{"formula": "Pb3Sn", "sg": "P63/m", "xc": "r2SCAN+rVV10", "shear modulus [GPa]": 9, "Young's modulus [GPa]": 26}
{"formula": "K3AgCd2Cl9", "sg": "P-3m1", "xc": "r2SCAN+rVV10", "magnetic moment [μB per atom]": 0.00}
{"formula": "BaLaAg3", "sg": "Cmcm", "xc": "r2SCAN", "states at the Fermi level per eV per atom of its element (Ba 5d)": 0.60, "states at the Fermi level per eV per atom of its element (La 5d)": 1.36, "states at the Fermi level per eV per atom of its element (La 4f)": 0.12, "states at the Fermi level per eV per atom of its element (Ag 4d)": 0.030}
{"formula": "PdPtZn", "sg": "Pm", "xc": "r2SCAN", "remark": "metallic, and in good metals electrons carry most of the heat", "bulk over shear modulus": 3.01, "longitudinal sound speed [km/s]": 4.47, "transverse sound speed [km/s]": 2.14, "mean sound speed [km/s]": 2.41, "Debye temperature [K]": 295, "minimum lattice thermal conductivity [W/(m K)]": 0.82}
{"formula": "Tl3SbS3", "sg": "R3m", "case": "Cl on S's site", "xc": "r2SCAN+rVV10 with HSE06 band edges", "emission width at 300 K (hole capture at charge 0) [eV]": 0.37}
{"formula": "ScNbO4", "sg": "Pnc2", "case": "vanadium dopant on a Sc site", "xc": "r2SCAN with HSE06 band edges", "zero phonon line (electron capture at charge +2) [eV]": 2.54, "relaxation energy (electron capture at charge +2) [eV]": 0.88, "mean phonon energy (electron capture at charge +2) [meV]": 75, "lower bound on the Huang Rhys factor (electron capture at charge +2)": 11.7, "classical barrier to nonradiative capture (electron capture at charge +2) [eV]": 0.78, "emission peak if radiative (electron capture at charge +2) [eV]": 1.66}
{"formula": "Fm-3m Au(111)/Fm-3m LiH(100) interface", "xc": "r2SCAN+rVV10", "remark": "this method failed a lab check: work of separation", "work of separation [J/m²]": 0.741}
{"formula": "Ca2CdAsSb", "sg": "Cmc21", "xc": "PET-OMat-S (machine-learned potential)", "volume [Å³ per atom]": 28.4}